We ran MACE-MPA-0 (machine-learned potential) on Pr2ZrO2 (space group I4/mmm) (remark: without LO-TO splitting) and found that its highest Γ-point phonon frequency is 427 cm⁻¹.
When PdNiSn₄ (space group P4/mmm) (under 4 GPa) is calculated with r2SCAN+rVV10, the volume per atom is 20.3 Å3/atom.
We ran LDA on CaSnTe₂ (space group P4/mmm) and found that its volume per atom is 30.5 Å3/atom.
When Ba4Pd3Au (space group Pmm2) is calculated with r2SCAN, the electronic DOS at the Fermi energy is 0.42 per eV per atom.
We ran r2SCAN+U+rVV10 on Mg₂NiBr₆ (space group C2/m) and found that its computed 1L band gap is 2.77 eV and its computed minimum spin-conserving direct band gap of the monolayer is 3.18 eV.
We ran r2SCAN+U+rVV10 on K₂NaVI₆ (space group R3̄) and found that its enthalpy of formation is -1.16 eV per atom.
When Rb₂CaCdAs₂ (space group P4̄m2) is calculated with PBEsol, the c13 is 14.88 GPa, the c33 is 37.27 GPa, the c44 is 10.17 GPa, the Poisson's ratio (Voigt–Reuss–Hill average) is 0.256, the longitudinal wave speed cL in a polycrystal is 3.255 km/s and the polycrystalline transverse sound velocity is 1.865 km/s.
When the (100) surface of Y2Be2GeO7 (space group P-421m) (ending in O over Y) is calculated with r2SCAN, the E − E_VBM of occupied surface states is 0.29 eV, the bulk CBM minus lowest unoccupied surface-state energy is 0.31 eV and the scalar surface stress ½ Tr f (positive if tensile) is -1.7 N/m.
We ran PBEsol+D3(BJ) on CsAgBr₂ (space group R3̄m) (remark: without LO-TO splitting) and found that its highest Γ-point phonon frequency is 131 cm⁻¹.
We ran r2SCAN+rVV10 on La₂GeAs (space group Cmcm) and found that its per-atom electron population of the occupied La(5d) states is 2.1, its per-atom electron population of the occupied La(4f) states is 0.1, its occupied La 4f band centre relative to EF is -1.88 eV, its per-atom electron population of the occupied Ge(4s) states is 1.4, its occupied Ge 4s band centre relative to EF is -8.28 eV and its per-atom electron population of the occupied Ge(4p) states is 2.7.
We ran r2SCAN on monoclinic Ba₂CuSi₂O₇ and found that its enthalpy of formation is -2.80 eV per atom.
When La₄AgIn₁₂ (space group Im3̄m) is calculated with r2SCAN, the per-atom electron population of the occupied In(5s) states is 1.1, the occupied In 5s band centre relative to EF is -5.42 eV, the per-atom electron population of the occupied In(5p) states is 1.9 and the occupied In 5p band centre relative to EF is -2.76 eV.
We ran r2SCAN+U+rVV10 on YFeAsO₆ (space group P1) and found that its largest local moment is 3.85 Bohr magnetons, its saturation magnetisation μ_0M_s is 0.00 T and its energy of the lowest non-ferromagnetic order relative to the ferromagnetic state is -251 meV per magnetic atom.
We ran LDA (VWN) on Nb (space group Fddd) and found that its DOS within ~0.2 eV of EF is 1.129 states/eV per atom and its average vF is 5.612 10⁵ m/s.
When a-La₀.₈Nb₀.₂O₁.₇ on top of 1L-WS₂ is calculated with r2SCAN with hybrid band edges (remark: a learned potential made the glass; this method failed its lab check), the electron barrier height is 3.035 eV and the hole barrier height is 0.305 eV.
When KRb₅Cu₂Br₄ (space group C2/m) is calculated with r2SCAN (remark: doubtful), the electron effective mass m* is 0.76 mₑ.
We ran r2SCAN on Ca6Ag2Sn7 (space group C2/m) and found that its second-order elastic constant C46 is -3.5 GPa.
When a-Al₀.₆B₀.₄O₁.₅ on top of GaN is calculated with r2SCAN with hybrid band edges (remark: a learned potential made the glass), the hole barrier height is 1.74 eV.
We ran r2SCAN on Ta₃Nb₂Al (space group Cmmm) and found that its R at λ = 450 nm is 54 %, its R at λ = 550 nm is 60 %, its R at λ = 633 nm is 61 % and its R at λ = 650 nm is 60 %.
When Ba₂MgBi₂ (space group Cmc2₁) (temp. 300 K) is calculated with r2SCAN+rVV10, the phonon thermal conductivity in the a direction inside one 100 nm grain is 1.5 W/mK, the lattice thermal conductivity along the b axis within a single 100 nm grain is 0.70 W/mK and the c-axis lattice thermal conductivity of a single 100 nm grain is 0.98 W/mK.
We ran MACE-MPA-0 (machine-learned potential) on AuAgPd₂In (space group R3m) and found that its c44 is 28.09 GPa, its Poisson's ratio (Voigt–Reuss–Hill average) is 0.389, its longitudinal wave speed cL in a polycrystal is 3.358 km/s, its polycrystalline transverse sound velocity is 1.433 km/s and its elastic Debye temperature θD is 184.6 K.
When La₂Co₂Br (space group P6̄m2) is calculated with r2SCAN, the Im ε_inter at ħω = 0.5 eV is 28, the Im ε_inter at ħω = 0.75 eV is 19, the Im ε_inter at ħω = 1 eV is 17, the Im ε_inter at ħω = 1.25 eV is 17, the Im ε_inter at ħω = 1.5 eV is 16 and the Im ε_inter at ħω = 2 eV is 18.
When Li2SnS3 (space group C2/c) is calculated with r2SCAN, the second-order elastic constant C44 is 27.6 GPa, the second-order elastic constant C55 is 25.4 GPa, the second-order elastic constant C66 is 39.2 GPa, the second-order elastic constant C15 is -4.4 GPa, the second-order elastic constant C25 is 4.2 GPa and the second-order elastic constant C35 is -0.3 GPa.
When Bi_Sr in SrSiO₃ (space group Pm3̄m) (1 in every 8 substituted) is calculated with AM05 (remark: doubtful), the total spin magnetic moment of the cell is 0.250 Bohr magnetons and the max. atomic spin moment ms is 0.018 Bohr magnetons.